DFT results

r2SCAN with HSE06 band edges gives the point defect Cr_Ga in perovskite YGaO3 (remark: Its formation energy is below zero at every Fermi level, so either the crystal takes up this defect in bulk, or a competing phase that would limit it isn't listed) a zero-phonon line for electron capture in charge state +1 of 3.75 eV, a lattice reorganization energy λ (e⁻ capture, initial q = +1) of 0.86 eV, an average vibrational quantum for electron capture by a centre of charge +1 of 79 meV, a lower bound to the Huang-Rhys S factor for electron capture at a centre in charge state +1 of 10.9, a classical NMP barrier (e⁻ capture, initial charge state +1) of 2.45 eV and an Eem (radiative e⁻ capture, initial charge +1) of 2.90 eV.
DFT-PBEsol predicts that defect chalcopyrite cobalt thiogallate (spins parallel) has a largest local magnetic moment (spin contribution) of 2.122 μ_B.
DFT-PBEsol gives orthorhombic WRu3N4 [Cmm2] (remark: without LO-TO splitting) a highest-frequency Γ mode without LO–TO splitting of 695 cm-1.
r2SCAN+U gives NaCeO2 [I41/amd] a Ce–O nearest-neighbor distance of 2.41 angstrom and a Na–O nearest-neighbor distance of 2.41 angstrom.
DFT-r2SCAN gives orthorhombic KNiNpS3 [Cmcm] a m*h,a of 0.76 mₑ.
r2SCAN+U+rVV10 predicts that triclinic Cr(NH3)3Br3 [P-1] has an electron effective mass of 6.50 mₑ.
DFT-r2SCAN predicts that NaErGeO4 [Pnma] has a mh* (∥ b) of 1.5 mₑ and a mh* along c of 5.0 mₑ.
DFT-r2SCAN predicts that the (101) surface of Ba2Sn [Pnma] (ending in BaSn over Ba, from the bulk band edges) has an E_vac − E_CBM of 2.3 eV.
DFT-r2SCAN predicts that the (100) surface of AgCu2Al2 [P4/mbm] (10.7 Å film) has a density of states N(E) averaged over approximately EF ± 0.2 eV of 0.218 states/eV per atom.
r2SCAN with HSE06 band edges predicts that PdCu on 4H-SiC(0001) (remark: this method failed its lab check) has an n-type barrier height of 1.60 eV and a p-type barrier height of 1.53 eV.
r2SCAN with HSE06 band edges gives Ho on SiGe(001) (remark: 4f levels left out) an n-type barrier height of 0.29 eV and a p-type barrier height of 0.74 eV.
r2SCAN+rVV10 predicts that tetragonal Ag4SiTe5 [I4] has a ρλ along the worst axis of 27.6 ×10⁻¹⁶ Ω m².
r2SCAN+rVV10 gives a-Ge22Te25Se53 (at.%) (remark: a learned potential made the glass) a total static dielectric constant of 11.6.
r2SCAN+U shifted to the HSE06 gap gives NiNb2O6 [P321] a n(0) of 2.34, an optical dielectric constant of 5.48, a refractive index at 589 nm of 2.43, a long-wavelength Δn of 0.135, a birefringence at a wavelength of 589 nm of 0.164 and an Abbe no. of 20.
r2SCAN+rVV10 predicts that rhombohedral AgTaCl6 [R-3] has a ΔE(VB1–VB2) of 0.06 eV.
r2SCAN+rVV10 predicts that AgIn2AsS2 [I-4m2] has a calculated band gap of 0.2 eV.